DFT results

r²SCAN+rVV10 gives amorphous Si₀.₇₂Li₀.₂₈O₁.₅₈ (remark: a learned potential made the glass) a material density of 2.26 g/cc.

r²SCAN gives the 119Sn Mössbauer parameters of Rb₂SnF₆ (space group No. 164) a Sn isomer shift relative to CaSnO₃ or SnO₂ of -0.24 mm/s, a nuclear quadrupole splitting of Sn of -0.28 mm/s, an electric field gradient (EFG) Vzz at tin nuclei of 3.33 ×10²¹ V/m² and an asymmetry parameter η of the Sn EFG tensor of 0.00.

r²SCAN gives NiRh₃ (space group No. 139) a Ni 3d orbital occupancy per atom of 8.7, a centroid of the occupied Ni 3d PDOS (EF = 0) of -2.16 eV, a Rh 4d orbital occupancy per atom of 8.2 and a centroid of the occupied Rh 4d PDOS (EF = 0) of -3.09 eV.

r²SCAN predicts that the (001) surface of Hf₂Pt₂InSb (space group No. 122) (Hf₂InSb termination above 2 Pt, from the bulk band edges) has a surface ionization energy of 4.39 eV.

PET-MAD-S 1.6 (machine-learned potential) gives MgAg₂SiSe₄ (space group No. 121) (under uniaxial strain of -1.5% in the [001] direction) a wavenumber of the lowest-lying optical phonon at the Brillouin zone centre (negative if imaginary) of 43.81 cm-1.

r²SCAN predicts that NbMo₄PtAl₂ (space group No. 6) has a lattice parameter a of 4.888 Å, a cell parameter along the b axis of 4.944 Å, a cell parameter along the c axis of 5.136 Å, a D_calc of 9.708 g/cc, an average nearest-neighbor distance of 2.540 Å and an average bond length from Pt to its 14 closest atoms of 2.901 Å.

a thermal average over PBEsol's bands (fitted to HSE06's, with spin-orbit coupling) gives AgAl₃P₂Te₂ (space group No. 115) a valence-band conductivity effective mass based on HSE06 bands of 0.659 m0.

r²SCAN predicts that Pb4Os6O19 (space group I23) has an enthalpy of formation of -1.22 eV per atom.

r²SCAN with HSE06 band edges predicts that Ga vacancy in ZnGaAlO4 (space group Imma) (in the growth that favours it most) has a defect formation energy ΔHD,q (q = -2, EF = EV) of 9.36 eV and a defect formation energy ΔHD,q (q = -3, EF = EV) of 12.34 eV.

HSE predicts that AmBr₂F (space group No. 8) has a calculated bandgap of 2.52 eV.

r²SCAN+rVV10 predicts that Cs3Pr2SmSe6 (space group C2/m) (remark: 4f levels left out) has an energy above the convex hull of 2 meV/atom and a D_calc of 5.27 g/cc.

r²SCANh gives YMg7Al13C14 (space group P1) a mean atomic volume of 11.7 Å3/atom.

r²SCAN gives HfZr₂N₄ (space group No. 63) an enthalpy of formation of -1.77 eV per atom.

r²SCAN + SOC gives holes in the valence band of beta-BaB₄O₇ a Seebeck coefficient at 600 K and a carrier concentration of 1e+18 cm⁻³ of 782 μV/K, a Seebeck coefficient at 600 K and a carrier concentration of 1e+19 cm⁻³ of 584 μV/K, a Seebeck coefficient at 600 K and a carrier concentration of 1e+20 cm⁻³ of 385 μV/K and a Seebeck coefficient at 600 K and a carrier concentration of 1e+21 cm⁻³ of 184 μV/K.

HSE predicts that a native oxygen interstitial (Oᵢ) in amorphous indium-oxygen (40 at.% In and 60 at.% O) (remark: this method missed its lab check; a learned potential made the glass) has a standard deviation over sites of the vertical charge transition level above the VBM, charge -2 to -1 of 0.15 eV.

r²SCAN gives Y₆CoSn₂ (space group No. 44) a Sn local moment of -0.06 μ_B.

r²SCAN gives Hf₄AuGaN₂ (space group No. 187) a bare plasma frequency ωpl of 3.79 eV, a root-mean-square Fermi velocity of 5.26 ×10⁵ m/s, an electrical resistivity times electron MFP of 18.9 ×10⁻¹⁶ Ω m², a lowest Drude plasma frequency of 2.24 eV, a largest principal value of ωp of 4.36 eV and a ρ0λ along the best axis of 14.6 ×10⁻¹⁶ Ω m².

HSE gives CaGeBr₄ (space group No. 5) a calculated bandgap of 3.59 eV.

HSE predicts that C₂₂H₂₆CdN₄O₆ (space group No. 5) has a calculated bandgap of 5.22 eV.

HSE06+D3 predicts that TaFe2 (space group P63/mmc) has a mean atomic volume of 13.6 Å3/atom.

LDA predicts that Hg3ZnSTe3 (space group R3m) has a mean atomic volume of 29.9 Å3/atom.

r²SCAN+rVV10 gives C₄H₁₆Ga₂MnN₄S₄ (space group No. 15) a S 3p orbital occupancy per atom of 4.7 and a DOS-weighted average of E − E_VBM over occupied S 3p states of -2.71 eV.

r²SCAN+rVV10 gives ZrInBi (space group No. 129) a 450 nm reflectance of 62 %, a 550 nm reflectance of 63 %, a 633 nm reflectance of 62 % and a 650 nm reflectance of 63 %.

r²SCAN+rVV10 gives CuAuSn2Se4 (space group Fmm2) a D(EF) with spin-orbit interaction of 0.47 per eV per atom.

r²SCAN+rVV10 predicts that Pm-3m ScAl3(100) on I-42d ZnSnSb2(100) has a shortest interatomic distance across the interface of 2.53 Å and an interface dipole Δ of -0.812 eV.

r²SCAN with HSE06 band edges predicts that niobium substituting for zirconium (Nb_Zr) in SrZr₆O₂F₂₂ (space group No. 186) (6c site (0.17, 0.83, 0.38)) (remark: The perfect crystal gains by a distortion that a defect or a carrier set off in another calculation, so it is probably unstable at 0 K, and these numbers are for the undistorted form) has a (0/-) CTL above the VBM of 6.29 eV.

r²SCAN+U gives Ba₃CoSb₂O₉ (space group No. 164) (at T = 600 K) a median mean free path of heat carriers of 15 nm, a κ-weighted median phonon speed of 3.1 km s⁻¹ and a median phonon scattering time for heat-carrying modes of 4.1 ps.

r²SCAN gives Hf₂RuIr (space group No. 123) a worst-axis ρ0λ of 19.6 ×10⁻¹⁶ Ω m².

r²SCAN with HSE06 band edges gives interstitial ruthenium (Ruᵢ) in Pb₂ZrTiO₆ (space group No. 160) (at the defect's most favorable μ limit) (remark: further charges may be stable) a defect formation energy ΔHD,q (q = +4, EF = EV) of -4.13 eV, a defect formation energy ΔHD,q (q = +3, EF = EV) of -2.56 eV and a defect formation energy ΔHD,q (q = 0, EF = EV) of 3.36 eV.

r²SCAN+rVV10 shifted to the HSE06 gap predicts that Rb₂VSe₂S (space group No. 12) has a long-wavelength index of refraction of 2.15, an electronic contribution to the dielectric constant of 4.60, a refractive index n (λ = 589 nm) of 2.36, a long-wavelength refractive-index anisotropy of 0.320, an optical anisotropy Δn (589 nm) of 0.523 and an E_onset (direct absorption, α = 1/μm) of 2.17 eV.

r²SCAN predicts that Ba₂Pt₅Cu₅ (space group No. 47) has a NN Cu–Cu separation of 2.53 Å, a NN Pt–Cu separation of 2.58 Å and a NN Ba–Cu separation of 3.10 Å.

r²SCAN+U on a learned potential's paths gives strontium vacancy diffusion in Sr₆ScCr(BO₃)₆ (space group No. 148) (ion charge: 2, path: the easiest) a migration barrier of 1.84 eV.